Computed values

orthorhombic In4PNSb2 (space group Amm2); r2SCAN+SOC; formation energy -0.01 eV per atom
K2NdAcO4 (space group P2/m); r2SCAN; formation energy -2.79 eV per atom